* TlSbF₆ (C2/m): DFT (PBEsol) conventional cell volume 311.1 Å³, number of formula units Z 2
* C₂HgN₂Se₂ (C2/m): r2SCAN+D3(BJ) cell volume 299.1 Å³, number of atoms in the cell 14, volume per atom 21.36 Å³
* AuH₄WNTe₄ (I-4): MACE-MPA-0+D3(BJ) (machine-learned potential) unit cell volume (Z = 2) 444.2 Å³, volume per atom 20.19 Å³
* wurtzite CdTe (P63mc): r2SCAN+rVV10 unit cell volume 138.5 Å³, number of atoms in the cell 4
* Er₃Ni₇B₂ (P6₃/mmc): DFT (PBE) unit cell volume 313.0 Å³, number of atoms in the cell 24, volume per atom 13.04 Å³
* Bi4SbAs3 (R3m): PET-OMAD-S (machine-learned potential) cell volume V (hexagonal axes) 692.0 Å³, number of formula units Z 3
* PtS2 (P-3m1): PBE+D3(BJ) volume of the unit cell 51.80 Å³, number of formula units Z 1
* CsRb₂Au₃As₂ (R-3m): DFT (r2SCAN) unit cell volume (hexagonal axes, 24 atoms) 748.1 Å³
* Fe₄Rh₃Ir₉ (P-42m): DFT (r2SCAN) unit cell volume (Z = 1) 218.7 Å³, volume per atom 13.67 Å³
* Hf₁₆AgC₁₂S₈ (R3m): DFT (r2SCAN) unit cell volume (hexagonal axes) 1780 Å³, number of atoms in the cell 111
* Co₃Al₃Si₄ (Im-3m): DFT (PBE) cell volume V (Z = 4) 532.8 Å³
* MgZnGa₄O₈ (Amm2): DFT (r2SCAN) cell volume 265.0 Å³, number of atoms in the cell 28
* Ir₈Li₃ZnGe₄ (I4/mmm): MACE-MPA-0 (machine-learned potential) unit-cell volume 427.2 Å³, number of atoms in the cell 32, volume per atom 13.35 Å³
* TiNb₂AlC₃ (R3m): PET-OMat-S (machine-learned potential) unit cell volume (hexagonal axes) 254.9 Å³, number of atoms in the cell 21, volume per atom 12.14 Å³
* AsB3O6 (C2): DFT (PBEsol) volume of the unit cell 218.7 Å³, number of formula units Z 2
* Ca₃AlGa₂Si₂TaO₁₄ (C2): DFT (PBEsol) unit-cell volume (46 atoms) 556.3 Å³
* PbHgSSe (P3m1): DFT (PBEsol) cell volume (4 atoms) 124.2 Å³
* Ca₂HfZrO₆ (P4/mmm): SevenNet-l3i5+D3(BJ) (machine-learned potential) unit cell volume 139.1 Å³, number of atoms in the cell 10, volume per atom 13.91 Å³
* NbFe₆Ge₆ (P6/mmm): DFT (PBE) cell volume (Z = 1) 176.8 Å³, volume per atom 13.60 Å³
* Cd2SSe (P3m1): DFT (PBEsol) unit cell volume 105.9 Å³, number of atoms in the cell 4
* SrZn₃Ti₄O₁₂ (Im-3): DFT (r2SCAN) unit cell volume (Z = 2) 416.8 Å³
* Cs₂Sc₂Bi₂S (I4/mmm): r2SCAN+rVV10 volume of the unit cell 483.0 Å³, number of atoms in the cell 14, volume per atom 34.50 Å³
* TiCoAgAl (I-4m2): DFT (PBEsol) cell volume V 112.7 Å³, number of formula units Z 2
* IrCu2Al (F-43m): DFT (PBEsol) cell volume 202.9 Å³, number of atoms in the cell 16
* Ba3MgSi2O8 (P-3m1): DFT (r2SCAN) unit-cell volume 199.1 Å³, number of formula units Z 1
* Cs₂CdI₂Cl₂ (I4/mmm): r2SCAN+rVV10 cell volume V 531.2 Å³, number of formula units Z 2
* BAl₄As₃Sb₂ (R3m): DFT (PBEsol) cell volume (hexagonal axes) 707.5 Å³, number of formula units Z 3, volume per atom 23.58 Å³
* Ti₂TaNbN₄ (I4/mmm): DFT (r2SCAN) volume of the conventional unit cell 162.1 Å³, number of atoms in the cell 16
* Tl₂O (R-3m): r2SCAN+rVV10 conventional cell volume (hexagonal axes) 203.3 Å³, number of atoms in the cell 9
* K₂CdPbO₄ (P2/m): SevenNet-l3i5 (machine-learned potential) volume of the conventional unit cell (Z = 1) 129.3 Å³
* Li₃CuS₂ (R-3c): DFT (r2SCAN) unit cell volume (hexagonal axes) 584.3 Å³, number of atoms in the cell 36
* Th7Co3 (P63mc): DFT (r2SCAN) volume of the unit cell (Z = 2) 505.2 Å³, volume per atom 25.26 Å³